Calculated properties

formula; space group; case; functional; remark; result
YAlO3; Pnma; holes; r2SCAN + spin-orbit coupling; -; "Seebeck coefficient at 900 K (doping 1e+18 per cm³) 858 μV/K; Seebeck coefficient at 900 K (doping 1e+19 per cm³) 660 μV/K; Seebeck coefficient at 900 K (doping 1e+20 per cm³) 462 μV/K; Seebeck coefficient at 900 K (doping 1e+21 per cm³) 268 μV/K"
AgScCl4; C2/m; -; r2SCAN+rVV10; -; formation energy -1.9 eV per atom
tau-MnAl; -; 300 K; r2SCAN meta-GGA; -; "median free path (heat carriers) 23 nm; median speed (heat carriers) 3.3 km/s; median lifetime (heat carriers) 6.9 ps"
tetragonal BaAg2Hg2O4; P4/nbm; -; r2SCAN meta-GGA; -; "nearest neighbours (Hg–O) 2.01 Å; nearest neighbours (Ag–O) 2.09 Å; nearest neighbours (Ba–O) 2.87 Å"
Ba2AgAlS4; P21/c; -; r2SCAN+rVV10; -; "rms displacement at 298 K (Al, a) 0.091 Å; rms displacement at 298 K (Al, b) 0.104 Å; rms displacement at 298 K (Al, c) 0.094 Å; rms displacement at 298 K (S, a) 0.104 Å; rms displacement at 298 K (S, b) 0.143 Å; rms displacement at 298 K (S, c) 0.109 Å"
rhombohedral Ca7(CN2)3F8; R-3m; -; r2SCANh, of the electrons alone, at long wavelengths; -; "birefringence 0.159; refractive index 1.589"
trigonal AlPGeS; P3m1; cell parameters taken from AlPSiS; rVV10; -; lowest optical phonon at the zone centre (negative if imaginary) 77.98 cm⁻¹
HfMnNiAl5; I4mm; -; r2SCAN meta-GGA; -; "unscreened plasma energy of free electrons 3.39 eV; least unscreened plasma energy over polarisations 2.74 eV; lowest plasmon 17.16 eV; sunlight absorbed by an opaque piece 44 %; daylight through a 10 nm film 20 %; width of hyperbolic range 0.00 eV"
rhombohedral Rh3Cu; R-3m; (11-20) face, 4.0 Å thick film; r2SCAN meta-GGA; -; work function 4.2 eV
hexagonal LaAg3(CN)6·3H2O; P63/mcm; -; r2SCAN+rVV10; -; formation energy -0.4 eV per atom
monoclinic Zr4Co2In3Ga2; P2/m; -; r2SCAN meta-GGA; -; "field gradient Vzz (Co) 7.64 ×10²¹ V/m²; field gradient's asymmetry (Co) 0.51; quadrupole coupling size (Co) 77.6 MHz; highest NQR line (Co) 16.2 MHz; field gradient Vzz (Ga) -6.62 ×10²¹ V/m²; field gradient's asymmetry (Ga) 0.08"
YPtCuSn2; I-4m2; -; r2SCAN meta-GGA; -; "unscreened plasma energy of free electrons 5.33 eV; least unscreened plasma energy over polarisations 4.75 eV; lowest plasmon 12.77 eV; plasmonic quality −ε1/ε2 at 633 nm 0.05; sunlight absorbed by an opaque piece 44 %; daylight through a 10 nm film 31 %"
La2CrCo3P4; P-4m2; -; r2SCAN meta-GGA; doubtful; "density 6.674 g/cm³; mean distance to the nearest neighbour 2.480 Å; lattice constant a 4.078 Å; lattice constant c 9.434 Å; mean distance from the Co site to its first shell of neighbours 2.332 Å"
rhombohedral Pm6UO12; R-3; -; r2SCAN meta-GGA; -; "nearest neighbours (U–O) 2.09 Å; nearest neighbours (Pm–O) 2.30 Å"
WAgCu; -; thin film exposing the (100) face, ~11 Å thick, outermost Ag replaced by Ni; HSE06 hybrid DFT; -; density of states within about 0.2 eV of the Fermi level 0.401 states/eV per atom
half-Heusler DyPtSb; -; Te_Sb center; DD-RSH-CAM; "further charges may be stable; 4f levels left out"; "transition level above valence band (+1/0) 0.68 eV; transition level below conduction band (+1/0) 0.00 eV"
tetragonal PbTiO3; -; 300 K; r2SCAN meta-GGA; -; "median free path (heat carriers) 24 nm; median speed (heat carriers) 2.9 km/s; median lifetime (heat carriers) 11 ps"
rhombohedral Cs5AuBi2; R-3m; -; r2SCAN+rVV10 shifted to the HSE06 gap; -; "theoretical onset above band gap 0.57 eV; onset of direct absorption at 10 per μm 1.92 eV; direct absorption at 589 nm 23 per μm; efficiency of an ideal solar cell 0.5 μm thick by direct absorption 17.2 %"
orthorhombic La5Y2Sc; Pbam; -; r2SCAN meta-GGA; -; volume 35 Å³ per atom
tetragonal Hf4CrN4; I4/m; -; MACE-MPA-0 (machine-learned potential); without LO-TO splitting; highest zone-center phonon frequency 518 cm⁻¹
Ti(0001) on NaF(110) (rock salt structure); -; -; r2SCAN+rVV10 with HSE06 band edges; -; electron barrier 1.71 eV
tetragonal Hf6ZnIn; P4/mmm; -; r2SCAN meta-GGA; -; "interband ε2 (3 eV) 12; interband ε2 (5 eV) 7.8"
C6H13N15O5; P-1; -; r2SCAN+rVV10; -; formation energy -0.2 eV per atom
orthorhombic GaCl; Cmcm; +1.6% [001] uniaxial strain, lateral dimensions fixed; r2SCAN+D3(BJ); doubtful: it relaxed to a cell whose proportions differ from the given one's by over 8%; theoretical smallest direct gap 0.955 eV